formula; space group; case; method; remark; result; experiment
SeTe2; P63mc; -; r2SCAN+rVV10; -; volume 30.5 Å³/atom; -
In2Al5P5Sb2; R3m; -; MACE-MPA-0 (machine-learned potential); -; bulk modulus 73 GPa; -
Br4FPa; I4/m; -; r2SCAN+rVV10; -; "field gradient Vzz (F) 6.13 ×10²¹ V/m²; field gradient's asymmetry (F) 0.00"; -
Li2AgSnF8; Cmmm; -; r2SCAN; -; "mean Bader basin volume (Li) 3.2 Å³; mean Bader basin volume (Ag) 15.4 Å³; mean Bader basin volume (Sn) 9.2 Å³; mean Bader basin volume (F) 14.5 Å³"; -
TiVMo2O6; R3; -2% uniaxial strain along [0001]; PBEsol+DMFT; -; "largest lasting moment of a d shell in the paramagnet 1.546 μB; largest instantaneous moment of a d shell 2.132 μB"; -
AlNi2Zn2; Imma; -; r2SCAN; -; energy of formation -0.34 eV/atom; -
nickel(II) sulfide (02-21) on a silver hexafluorotantalate (110) substrate; -; -; r2SCAN+rVV10; this method failed a lab check: work of separation; work of separation 0.50 J/m²; -
GeK4Se4; P-43n; Sb substituting for Ge, 6c (0.25, 0.5, 0); r2SCAN+rVV10 with HSE06 band edges; -; "unpaired electrons (charge +1) 0.00; unpaired electrons (charge 0) 1; unpaired electrons (charge -1) 0.00"; -
ordered AgIn0.5Ga0.5Te2; I-4; N substituting for Te, at the chemical potential limit most favorable to the defect; r2SCAN+rVV10 with HSE06 band edges; -; "formation energy with Fermi level at valence band top (charge 0) 3.28 eV; formation energy with Fermi level at valence band top (charge -1) 3.32 eV"; -
Sc2AlCrO6; R3; -; r2SCAN+U; -; "field gradient Vzz (Al) 0.24 ×10²¹ V/m²; field gradient's asymmetry (Al) 0.00; quadrupole coupling size (Al) 0.851 MHz; highest NQR line (Al) 0.255 MHz; field gradient Vzz (Cr) 0.039 ×10²¹ V/m²; field gradient's asymmetry (Cr) 0.00"; -
LuSbSe; I4/mmm; -; SevenNet-0 (machine-learned potential); -; "elastic constant C44 7.42 GPa; Poisson's ratio (Hill average) 0.348; longitudinal speed of sound in a polycrystal 3.186 km/s; transverse speed of sound in a polycrystal 1.538 km/s; elastic Debye temperature 176.1 K"; -
B33 HfPt; Cmcm; -; r2SCAN; -; "plasma frequency 4.02 eV; rms Fermi velocity 5.43 ×10⁵ m/s; resistivity times mean free path 17.4 ×10⁻¹⁶ Ω m²; lowest plasma frequency 3.44 eV; highest plasma frequency 4.77 eV; resistivity times mean free path along best axis 13.1 ×10⁻¹⁶ Ω m²"; -
alpha-GaO4P; P3121; neutral P vacancy defect, phosphorus-rich environment; r2SCAN; -; "unrelaxed formation energy 16.87 eV; change of net moment 1 μB"; -
La4N2Se3; C2/c; Mn substituting for La, Wyck. 8f, x/a = 0.16, y/b = 0.42, z/c = 0.57; HSE06; -; "transition level above valence band (+2/+1) 0.24 eV; transition level below conduction band (+2/+1) 2.15 eV; transition level above valence band (+1/0) 0.55 eV; transition level below conduction band (+1/0) 1.84 eV; transition level above valence band (0/-1) 0.83 eV; transition level below conduction band (0/-1) 1.56 eV"; -
BaSe3; P-421m; N on Se's site, site 2c at 0 0.5 0.17, in the growth that favours it most; r2SCAN+rVV10 with HSE06 band edges; -; formation energy with Fermi level in mid gap 3.65 eV; -
La3Ga5TaO14; P321; (10-11) surface, ending in half a plane of O over La; r2SCAN; -; work function 3.89 eV; -
Al4Au2Cu; C2/m; P = 1 GPa; r2SCAN; doubtful: it relaxed to a cell whose proportions differ from the given one's by over 8%; volume 16.4 Å³/atom; -
Al6Ni; Cmcm; -; r2SCAN; -; "permittivity at 633 nm (ε1) -32; permittivity at 633 nm (ε2) 27"; -
ErSF; P4/nmm; -; r2SCAN; -; isochoric specific heat at 298 K 0.307 J/(g K); -
Gd3NbO7; Cmcm; -; r2SCAN; -; Curie Weiss temperature -15 K; -
B6FeO18Sr6Y; R-3; at a temperature of 600 K; r2SCAN+U; -; "lattice thermal conductivity (a) 1.2 W/(m K); lattice thermal conductivity (b) 1.2 W/(m K); lattice thermal conductivity (c) 1.4 W/(m K)"; -
ruthenium (0001) coating on Sr-terminated strontium hafnate (010); -; -; r2SCAN+rVV10; -; spacing 2.36 Å; -
chalcopyrite P2SiZn; -; temperature: 300, mass of: Si, mass: 72.6; Boltzmann equation in r2SCAN, with Si's mass set to 72.6; -; "share of the lattice thermal conductivity that is tunnelling between modes at 300 K by the Boltzmann equation in r2SCAN, with one element's mass changed 0.42 %; share of the heat-carrying phonons' scattering that is by four-phonon collisions at 300 K by the Boltzmann equation in r2SCAN, with one element's mass changed 7.4 %; free path beyond which half of the heat is carried at 300 K by the Boltzmann equation in r2SCAN, with one element's mass changed 541.9 nm; lattice thermal conductivity along a at 300 K by the Boltzmann equation in r2SCAN, with one element's mass changed 41.54 W/(m K); lattice thermal conductivity along b at 300 K by the Boltzmann equation in r2SCAN, with one element's mass changed 41.54 W/(m K); lattice thermal conductivity along c at 300 K by the Boltzmann equation in r2SCAN, with one element's mass changed 42.24 W/(m K)"; -
F6Li2Pt; Fm-3m; -; PBEsol; without LO-TO splitting; top optical phonon 624 cm-1; -
Hf6PtSn; Pm-3; -; r2SCAN; -; states at Fermi level with spin-orbit coupling 1.00 per eV per atom; -
TaVW; Imma; -; r2SCAN; -; "absorption of a small sphere in water (400 to 700 nm) 8.2 μm²/μm³; absorption of a small sphere in water (700 to 1350 nm) 2.8 μm²/μm³"; -
CrN5Nb2Ti2; R-3m; R-3m-ordered, unlike-pair fraction 29%; HISS; -; net moment 0.26 μB/atom; -
BaGaSbO5; C2/c; holes; HSE06 with spin–orbit coupling; -; "Seebeck coefficient at 900 K (doping 1e+18 per cm³) 812 μV/K; Seebeck coefficient at 900 K (doping 1e+19 per cm³) 614 μV/K; Seebeck coefficient at 900 K (doping 1e+20 per cm³) 416 μV/K; Seebeck coefficient at 900 K (doping 1e+21 per cm³) 218 μV/K"; -
Pb3Zr5; P63/mcm; -; optB88-vdW; -; "lattice constant a 8.642 Å; lattice constant c 5.861 Å"; a = 8.529, c = 5.864 Å (D8_8)
A-type Y2O3; P-3m1; +2.4% biaxial strain in the (0001) plane; PBEsol; -; "lowest optical phonon at the zone centre (negative if imaginary) 140.1 cm⁻¹; mean electronic relative permittivity 4.532; long-wavelength refractive index (mean over directions) 2.129; birefringence (extraordinary less ordinary index) -0.018"; unstrained Y2O3 (Ia-3): electronic permittivity = 3.72 (square of refractive index), refractive index = 1.92 (mean index)
SiGe; P-6m2; -; MACE-MPA-0 (machine-learned potential); -; volume 21.8 Å³/atom; -
Al2GeS; I-42d; (101)-oriented surface, terminated by a half-occupied layer of Al over S, Al and Ge, from the bulk band edges; HSE06; -; surface ionization energy 5.23 eV; -